Co₁₆Al₁₅B (No. 13) by r2SCAN meta-GGA => ρ_calc 6.33 g/cm³, E_coh per atom 4.71 eV atom⁻¹, N(EF) 0.176 per eV per atom
TiIn₂ (No. 123) by r2SCAN meta-GGA => ρ_calc 7.03 g/cm³
NaCuTe (No. 194) by r2SCAN+rVV10 => ρ_calc 5.10 g/cm³, E_compound − E_competing phases 23 meV/atom, E_coh per atom 3.16 eV atom⁻¹
ordered Ge₀.₇₅Si₀.₂₅O₂ (No. 81) by r2SCAN meta-GGA => ρ_calc 3.32 g/cm³, E_coh per atom 5.31 eV atom⁻¹
Ti₂RuO₆ (No. 14) by r2SCAN meta-GGA => ρ_calc 5.15 g/cm³, E_compound − E_competing phases 29 meV/atom, E_coh per atom 6.22 eV atom⁻¹
MgV₂CN₂ (No. 194) by DFT (PBEsol) => ρ_calc 5.11 g/cm³, E_compound − E_competing phases 113 meV/atom, N(EF) 0.31 per eV per atom
Sm6MgGe2S14 (P3) by r2SCAN meta-GGA => ρ_calc 4.98 g/cm³, E_compound − E_competing phases -23 meV/atom [expt.: Sm6MgGe2S14 (hexagonal, P63): density = 5.087 g/cm³ (calculated from lattice parameters)]
Nb3Ti2Mo2 (R-3m) by r2SCAN meta-GGA => ρ_calc 7.961 g/cm³, mean nearest-neighbour distance 2.656 Å, cell length a 4.607 Å, lattice parameter c 19.29 Å, Ti–neighbour distance averaged over the 14 closest atoms 2.986 Å
BaAs₂P (No. 12) by r2SCAN meta-GGA => ρ_calc 4.90 g/cm³, E_compound − E_competing phases 24 meV/atom, E_coh per atom 3.57 eV atom⁻¹
Ba₂ScAl₃O₈ (No. 143) by HSE06 hybrid DFT => ρ_calc 3.970 g/cm³, mean nearest-neighbour distance 1.920 Å, cell length a 5.319 Å, lattice parameter c 9.022 Å, average of the 4 shortest interatomic distances from the Sc site 1.948 Å
FeWN₂ (No. 194) by r2SCAN meta-GGA => ρ_calc 11.32 g/cm³, E_compound − E_competing phases -10 meV/atom, E_coh per atom 5.96 eV atom⁻¹
Ag₂SiSe₃ (No. 14) by r2SCAN meta-GGA => ρ_calc 5.46 g/cm³, E_compound − E_competing phases 18 meV/atom, E_coh per atom 3.33 eV atom⁻¹
amorphous Ge44Si23Se33 by r2SCAN+rVV10 (remark: a learned potential made the glass) => density d 4.28 g/cm³
TiCuAl₂ (No. 123) by r2SCAN meta-GGA => ρ_calc 4.75 g/cm³, E_compound − E_competing phases -4 meV/atom, E_coh per atom 4.35 eV atom⁻¹, N(EF) 0.43 per eV per atom
ZnV₂O₄ (No. 88) by r2SCAN+U => ρ_calc 5.16 g/cm³, E_compound − E_competing phases -47 meV/atom [expt.: ZnV2O4 (Fd-3m): density = 5100 kg/m³, or 5.1 g/cm³]
melt-quenched amorphous As₂₈Ge₂₆Se₂₈Te₁₈ by r2SCAN+rVV10 (remark: a learned potential made the glass) => volumetric mass density 4.836 g/cm³, E-modulus 23.873 GPa, average coordination number 2.797, mean bond length ⟨d⟩ 2.497 Å, E_form -0.023 eV atom⁻¹
PNi₂GaO₆ (No. 146) by r2SCAN meta-GGA => ρ_calc 5.827 g/cm³, mean nearest-neighbour distance 1.804 Å, cell length a 4.896 Å, lattice parameter c 12.93 Å, average of the 6 shortest interatomic distances from the P site 1.739 Å
AgScO₂ (No. 194) by r2SCAN meta-GGA => ρ_calc 5.57 g/cm³, E_compound − E_competing phases -31 meV/atom, E_coh per atom 5.63 eV atom⁻¹
Pb2La2O7 (Fd-3m) by r2SCAN meta-GGA => ρ_calc 8.00 g/cm³, E_compound − E_competing phases -112 meV/atom, E_coh per atom 5.36 eV atom⁻¹
barium metaniobate (No. 160) by r2SCAN meta-GGA => ρ_calc 5.36 g/cm³, E_compound − E_competing phases 80 meV/atom, E_coh per atom 6.59 eV atom⁻¹ [expt.: BaNb2O6 (phase not stated): density = 5.44 g/cm³]
rhombohedral Sb2Te3 (R-3m) by r2SCAN+D4 => ρ_calc 6.28 g/cm³, E_compound − E_competing phases -36 meV/atom [expt.: density = 6.5 g/cm³ (300 K)]
melt-quenched amorphous Ti₀.₉₁Ta₀.₀₉O₂.₀₄₅ by r2SCAN+rVV10 (remark: a learned potential made the glass) => density d 4.43 g/cm³
V2H (I41/amd) by r2SCAN meta-GGA (remark: elastically unstable) => ρ_calc 6.00 g/cm³
Hf₂Si₃Bi₂ (No. 139) by r2SCAN+rVV10 => ρ_calc 9.92 g/cm³, E_compound − E_competing phases 349 meV/atom, E_coh per atom 4.86 eV atom⁻¹, N(EF) 0.21 per eV per atom